DFT results

We ran DFT-r2SCAN on Zn2AgBa [Cmcm] and found that its real part ε_1 of the complex permittivity for 633 nm light is -6.8 and its absorptive part ε_2 of the complex permittivity for 633 nm light is 13.

When Sc2Pt3 [Fdd2] is calculated with DFT-r2SCAN, the real part ε_1 of the complex permittivity for 633 nm light is 6.1 and the absorptive part ε_2 of the complex permittivity for 633 nm light is 25.

We ran r2SCAN+rVV10 on Bi3Pt2Te [P-3m1] and found that its real part ε_1 of the complex permittivity for 633 nm light is -11 and its absorptive part ε_2 of the complex permittivity for 633 nm light is 21.

When GaNi5Sc2B2 [P4/mbm] is calculated with DFT-r2SCAN, the real part ε_1 of the complex permittivity for 633 nm light is 0.97 and the absorptive part ε_2 of the complex permittivity for 633 nm light is 14.

When Al5RhNiSr [Imm2] is calculated with DFT-r2SCAN, the real part ε_1 of the complex permittivity for 633 nm light is -5.5 and the absorptive part ε_2 of the complex permittivity for 633 nm light is 13.

We ran DFT-r2SCAN on Rh6In2N [Fm-3m] and found that its real part ε_1 of the complex permittivity for 633 nm light is -7.0 and its absorptive part ε_2 of the complex permittivity for 633 nm light is 22.

We ran DFT-r2SCAN on Sn3Rh4Ca2Sb [P-4m2] and found that its real part ε_1 of the complex permittivity for 633 nm light is -7.6 and its absorptive part ε_2 of the complex permittivity for 633 nm light is 11.

We ran DFT-r2SCAN on Pd2YbGe2 [I4/mmm] and found that its real part ε_1 of the complex permittivity for 633 nm light is -6.6 and its absorptive part ε_2 of the complex permittivity for 633 nm light is 10.

We ran DFT-r2SCAN on TlPd6Pa [P4/mmm] and found that its real part ε_1 of the complex permittivity for 633 nm light is 9.5 and its absorptive part ε_2 of the complex permittivity for 633 nm light is 30.

We ran r2SCAN+rVV10 on RuAuTe4 [P2/m] and found that its real part ε_1 of the complex permittivity for 633 nm light is 3.4 and its absorptive part ε_2 of the complex permittivity for 633 nm light is 19.

We ran DFT-r2SCAN on In2Au3Si [Cmcm] and found that its real part ε_1 of the complex permittivity for 633 nm light is -20 and its absorptive part ε_2 of the complex permittivity for 633 nm light is 25.

We ran DFT-r2SCAN on CuIrHf2 [Fm-3m] and found that its real part ε_1 of the complex permittivity for 633 nm light is -4.3 and its absorptive part ε_2 of the complex permittivity for 633 nm light is 13.

When Al3PtMg3Ge2 [P-62m] is calculated with DFT-r2SCAN, the real part ε_1 of the complex permittivity for 633 nm light is 17 and the absorptive part ε_2 of the complex permittivity for 633 nm light is 28.

We ran DFT-r2SCAN on In2MgSr4 [R-3m] and found that its real part ε_1 of the complex permittivity for 633 nm light is 0.60 and its absorptive part ε_2 of the complex permittivity for 633 nm light is 14.

We ran DFT-r2SCAN on BaCoAl6 [P4/mmm] and found that its real part ε_1 of the complex permittivity for 633 nm light is 4.1 and its absorptive part ε_2 of the complex permittivity for 633 nm light is 21.

We ran DFT-r2SCAN on Ca2LaZn4Si4 [Immm] and found that its real part ε_1 of the complex permittivity for 633 nm light is 8.9 and its absorptive part ε_2 of the complex permittivity for 633 nm light is 15.

When Al2RuMn [P4/mmm] is calculated with DFT-r2SCAN, the real part ε_1 of the complex permittivity for 633 nm light is 6.5 and the absorptive part ε_2 of the complex permittivity for 633 nm light is 20.

We ran DFT-r2SCAN on GaPd4Mg5 [P4/mmm] and found that its real part ε_1 of the complex permittivity for 633 nm light is -15 and its absorptive part ε_2 of the complex permittivity for 633 nm light is 12.

When In4Ni2MgCa [Amm2] is calculated with DFT-r2SCAN, the real part ε_1 of the complex permittivity for 633 nm light is 0.31 and the absorptive part ε_2 of the complex permittivity for 633 nm light is 19.

When Zn3RuSr [C2/m] is calculated with DFT-r2SCAN, the real part ε_1 of the complex permittivity for 633 nm light is 0.93 and the absorptive part ε_2 of the complex permittivity for 633 nm light is 16.

We ran DFT-r2SCAN on antifluorite Rh2As and found that its real part ε_1 of the complex permittivity for 633 nm light is 1.5 and its absorptive part ε_2 of the complex permittivity for 633 nm light is 16.

We ran DFT-r2SCAN on Zn10Au6Pt [P-31m] and found that its real part ε_1 of the complex permittivity for 633 nm light is -18 and its absorptive part ε_2 of the complex permittivity for 633 nm light is 18.

We ran DFT-r2SCAN on IrRuW2 [Pmma] and found that its real part ε_1 of the complex permittivity for 633 nm light is 2.2 and its absorptive part ε_2 of the complex permittivity for 633 nm light is 28.

We ran DFT-r2SCAN on LaPtAgAl2 [P4/nmm] and found that its real part ε_1 of the complex permittivity for 633 nm light is -6.6 and its absorptive part ε_2 of the complex permittivity for 633 nm light is 13.